First-principles data

Compound & Symmetry & Theory & Result \\
\hline
Fe$_{2}$Ca$_{2}$O$_{5}$ & Fmmm & r²SCAN+U shifted to the HSE06 gap & refractive index along the a axis at 589 nm 2.12; n (E ∥ b, λ = 589 nm) 2.03; refractive index for 589 nm light polarised parallel to the c-axis 2.13 \\
SnURb$_{2}$Se$_{4}$ & P2/m & r²SCAN+rVV10 shifted to the HSE06 gap & refractive index along c* at a wavelength of 589 nm 2.48; n (E ∥ b, λ = 589 nm) 3.16; refractive index along the a axis at 589 nm 3.19 \\
In$_{4}$MgCaS$_{8}$ & R3m & r²SCAN shifted to the HSE06 gap & n$_{⊥c}$ (λ = 589 nm) 2.67; refractive index for 589 nm light polarised parallel to the c-axis 2.65 \\
Mg$_{2}$Na$_{2}$O$_{3}$ & P2$_{1}$/c & r²SCAN shifted to the HSE06 gap & n (E ∥ b, λ = 589 nm) 1.63; refractive index at 589 nm at 56° to the c axis 1.64; refractive index at 589 nm in a direction 28° from the a axis 1.65 \\